Computed values

L-Mg2NF, point defect F_i, defect formation energy minimized over growth conditions by r2SCAN with HSE06 band edges → formation energy at the VBM for charge state -1 4.28 eV